DFT results

We ran DFT-PBEsol on Ba₂In₂O₅ (No. 46) and found that its cell volume V (Z = 4) is 604.0 Å³ and its volume per atom is 16.78 Å³.

We ran DFT (r2SCAN) on RbNb₄O₁₀ (No. 14) and found that its cell volume V (Z = 4) is 1018 Å³.

We ran r2SCAN+U on BaVAs₂O₈ (No. 14) and found that its volume of the conventional unit cell is 682.1 Å³ and its number of formula units Z is 4.

We ran DFT-PBEsol on Zr2WNi (P4/mmm) and found that its cell volume (4 atoms) is 68.53 Å³.

When Han purple (BaCuSi₂O₆) (No. 139) is calculated with DFT (r2SCAN), the volume of the unit cell is 555.6 Å³ and the number of atoms in the cell is 40.

When CsAsO3 (Pbcm) is calculated with r2SCAN+rVV10, the unit cell volume (Z = 4) is 367.8 Å³ and the volume per atom is 18.39 Å³.

We ran HSE06+D3 on C₁₀H₆S₂ (No. 2) and found that its unit cell volume (Z = 2) is 419.1 Å³.

We ran DFT (r2SCAN) on Ti₃Mo₄B₈C₂ (No. 71) and found that its unit cell volume (Z = 2) is 317.6 Å³.

We ran DFT-PBEsol on Pb₂AsI (No. 160) and found that its cell volume (hexagonal axes, 12 atoms) is 386.8 Å³.

When NbAsP (No. 12) is calculated with PET-OMat-S+D3(BJ) (machine-learned potential), the conventional cell volume is 202.9 Å³ and the number of atoms in the cell is 12.

We ran DFT-PBE on rock salt NbC (No. 225) and found that its cell volume is 90.06 Å³, its number of atoms in the cell is 8 and its volume per atom is 11.26 Å³.

We ran DFT (r2SCAN) on Rb₂HgSe₂ (No. 12) and found that its cell volume is 396.1 Å³, its number of formula units Z is 2 and its volume per atom is 39.61 Å³.